r2SCAN predicts that Ge3LaV in P6_3/mmc, #194 (remark: metallic, and in good metals electrons carry most of the heat) has a B/G of 1.34, a vl of 5.13 km/s, a shear wave velocity of 3.14 km/s, an average elastic wave velocity vm of 3.47 km/s, a Debye temperature (ΘD) of 382 K and a lower limit of lattice thermal conductivity of 0.87 W m-1 K-1. r²SCAN+rVV10 gives ordered W0.75Mo0.25SeS in P3m1, #156 a Mo-site Vzz of -8.46 ×10²¹ V/m², an EFG asymmetry parameter η at the Mo site of 0.00, a magnitude of the Mo quadrupole coupling constant of 4.50 MHz and a maximum molybdenum nuclear quadrupole resonance (NQR) frequency of 1.35 MHz. PET-OMat-S (machine-learned potential) gives CdMn2GeO6 in R3 (remark: without LO-TO splitting) a highest Γ-point phonon frequency of 608 1/cm. r²SCAN + spin-orbit coupling gives AuCaScSe3 in P2_1/m, #11 (remark: The undoped crystal's own electrons and holes change the coefficient by 10 μV/K or more up to 10¹⁹ per cm³ at 300 K, up to 10²⁰ at 600 K and up to 10²⁰ at 900 K, and the second set's often at heavier doping and lower temperature too. Those values hang on the gap, and on giving electrons and holes the same relaxation time. r2SCAN usually makes a gap too narrow. HSE06 gives these bands a gap of 0.18 eV) a S (undoped, τ ∝ 1/DOS, 300 K) of 50 μV/K, a S (undoped, τ ∝ 1/DOS, 600 K) of 19 μV/K and a S (undoped, τ ∝ 1/DOS, 900 K) of 0 μV/K. r²SCAN+rVV10 predicts that the Re(0001)/1L-BiOBr contact has an unrelaxed interfacial cleavage energy of 0.607 J m-2, a vertical separation dz at the interface of 2.689 angstrom, a WF of the contact of 5.018 eV and a vacuum level shift on adding the 2D layer of -0.743 eV. r2SCAN gives La12Sn3Zn in P4/mmm, #123 a magnetisation μ0M of 0.046 T and a spin polarisation at the Fermi level of 2 %. PBEsol+DMFT at 600 K with U = 10 eV predicts that Ba2Mn2O5 in Imma, #74 (u: 10.0, double counting: following, bands: pbesol, kelvin: 600) has a share of the density of states projected onto magnetic ions at the poorer gap edge in dynamical mean-field theory (0 if there is no gap or a wide band sets it) of 0.00 %. r2SCAN predicts that Sc5Te3 in P6_3/mcm, #193 has a Sc-3d N(EF) per eV per Sc atom of 0.74, a Te-5s N(EF) per eV per Te atom of 0.008 and a Te-5p N(EF) per eV per Te atom of 0.041. SevenNet-l3i5 (machine-learned potential) gives Al3Co2Sr in P6/mmm, #191 a formation enthalpy of -0.3 eV/atom. HSE06 gives F_O in orthorhombic perovskite O3SrZr in Pnma, #62 (direct coordinates 0.48 0.25 0.57, Wyckoff symbol 4c) (remark: further charges may be stable) a (+/0) charge transition level above the VBM of 5.31 eV and a (+/0) charge transition level below the CBM of 0.00 eV. PBE gives thiospinel Cr2S4Zn (remark: without LO-TO splitting) a highest Γ-point phonon frequency of 371 1/cm. r2SCAN predicts that Au4Zn4Zr3 in Immm, #71 has a N(EF) of 0.47 per eV per atom. r2SCAN gives AuCuN2Ti4 in P-6m2, #187 a theoretical energy gap including spin-orbit interaction of 0.00 eV. HSE06 predicts that a randomly mixed alloy of Hf0.625Sn0.375O2 in Pbcn, #60 has a theoretical energy gap including spin-orbit interaction of 5.04 eV. PBE0 predicts that vacancy-ordered double perovskite Br6Cs2Te (structure from r2SCAN with the rVV10 vdW correction) has a theoretical minimum vertical gap between the valence and conduction bands of 3.45 eV. r²SCAN + spin-orbit coupling predicts that Cu2ZnSnTe3Se in Cm (remark: The undoped crystal's own electrons and holes change the coefficient by 10 μV/K or more up to 10²⁰ per cm³ at 300 K, up to 10²⁰ at 600 K and up to 10²⁰ at 900 K, and the second set's often at heavier doping and lower temperature too. Those values, of which some even have their sign reversed, hang on the overlap, and on giving electrons and holes the same relaxation time. r2SCAN can close a real gap. HSE06 gives these bands a gap of 0.27 eV) has a Seebeck coefficient S of the undoped material in its most conductive direction at 300 K of 12 μV/K, a Seebeck coefficient S of the undoped material in its most conductive direction at 600 K of -1 μV/K, a Seebeck coefficient S of the undoped material in its most conductive direction at 900 K of -8 μV/K, a Seebeck coefficient S of the undoped material at 300 K along the axis of second-highest conductivity of -17 μV/K, a Seebeck coefficient S of the undoped material at 600 K along the axis of second-highest conductivity of -38 μV/K and a Seebeck coefficient S of the undoped material at 900 K along the axis of second-highest conductivity of -48 μV/K. r2SCAN predicts that GeSi2Sr5 in I4/mcm, #140 has a formation enthalpy of -0.6 eV/atom. PBEsol predicts that Ni2Si2Ta in I4/mmm, #139 has a volume of 13 Å³ per atom. r2SCAN gives Fe5Ni7 in P4/mmm, #123 a D_calc of 8.65 g/cm³, a decomposition energy (negative if stable) of 30 meV per atom, an energy of cohesion of 4.74 eV/atom and a density of states at the Fermi level of 0.80 per eV per atom. PET-OMAD-S (machine-learned potential) gives Ba2CaOSi in C2/m, #12 a polycrystalline shear wave velocity of 2.469 km/s and a Debye temperature (elastic) of 272.6 K. r²SCAN+D3(BJ)-ATM predicts that ordered Sr0.5Ca0.5SnN2 in P4mm, #99 has a lowest q = 0 optical phonon frequency ν_opt (minus sign if imaginary) of 53.46 1/cm, an orientationally averaged electronic relative permittivity εr,∞ of 6.090 and a polarization-averaged long-wavelength refractive index of 2.468. Boltzmann equation in r²SCAN gives Ge3AsP3 in Pnma (temperature: 300) an orientation-averaged phonon thermal conductivity at 300 K from r²SCAN Boltzmann transport calculations of 16.52 W m-1 K-1, a lattice thermal conductivity along the least conductive direction at 300 K (r2SCAN) of 3.37 W m-1 K-1, a maximum-to-minimum directional phonon thermal conductivity ratio at 300 K from the r²SCAN functional of 11.3, a mean relative phonon linewidth at 300 K (r2SCAN) of 0.3 % and a proportion of κL due to wave-like phonon tunnelling at 300 K (Boltzmann equation, r2SCAN) of 0.31 %. r²SCAN+DMFT at 600 K gives Cs2F5Mn in P4/mmm, #123 a share of the density of states projected onto magnetic ions at the poorer gap edge in dynamical mean-field theory (0 if there is no gap or a wide band sets it) of 81 %. r²SCAN+U predicts that Li2GeVO5 in P4/nmm has a magnitude of the Ge quadrupole coupling constant of 0.042 MHz, a maximum germanium nuclear quadrupole resonance (NQR) frequency of 0.007 MHz, a V-site Vzz of 11.1 ×10²¹ V/m², an EFG asymmetry parameter η at the V site of 0.00, a magnitude of the V quadrupole coupling constant of 14.0 MHz and a maximum vanadium nuclear quadrupole resonance (NQR) frequency of 3.00 MHz. r2SCAN gives Au3Pd4Y in Pmma, #51 (remark: metallic, and in good metals electrons carry most of the heat) a B/G of 3.69, a vl of 3.84 km/s, a shear wave velocity of 1.71 km/s, an average elastic wave velocity vm of 1.93 km/s, a Debye temperature (ΘD) of 224 K and a lower limit of lattice thermal conductivity of 0.61 W m-1 K-1. r2SCAN gives Ag3Ca4Ga in P4/mmm, #123 a color coordinate L* of 82, an a* value of 2, a CIE b* of 13 and a C* (CIELAB color) of 13. PBEsol gives CrN(11-20) surface in P6_3/mmc, #194 (5.3 Å slab) a WF of 4.5 eV. r2SCAN predicts that Al6La2PdSi4 in R-3m, #166 has a modulus of elasticity in shear of 46.9 GPa, a Young's modulus of elasticity of 119 GPa, a Poisson's ratio (μ) of 0.27, a D_calc of 4.06 g/cm³, a bulk modulus of 85.3 GPa and a universal anisotropy index A^U of 0.37. r²SCAN+rVV10 gives Ag4Cu(001) surface in C2/c, #15 (4.6 Å slab) (remark: doubtful) a DOS near EF (about ±0.2 eV) of 0.255 states/eV per atom. r²SCAN+rVV10 predicts that La6P3TeSe2 in C2/m has an ε′(633 nm) of 5.1 and an absorptive part ε2 of the complex permittivity for 633 nm light of 1.1. r2SCAN gives B2F8Mg in P4/nnc, #126 a magnetic moment of 0.0 μB per atom. r2SCAN gives LaN4NbSr2 in Pmn2_1, #31 an electron effective mass me* along the c direction of 0.60 m0, a me* along b of 1.0 m0 and an effective electron mass in the a direction of 1.6 m0.